## fcc Pd(111)/tetragonal CdAs2(100), fit 2
r²SCAN+rVV10 results
closest atomic contact across the interface: 2.32 Å
interface dipole: 1.72 eV

## tetragonal TiAl(101)/orthorhombic BaPdS2(110)
r²SCAN+rVV10 results
closest atomic contact across the interface: 2.33 Å
interface dipole: 1.35 eV

## Pa-3 PdSb2(100) on F-43m BP(100)
r²SCAN+rVV10 results
closest atomic contact across the interface: 2.24 Å
interface dipole: -0.81 eV

## SiO2(100) [P41212]/rhombohedral KDyS2(10-14)
r²SCAN+rVV10 results
closest atomic contact across the interface: 2.11 Å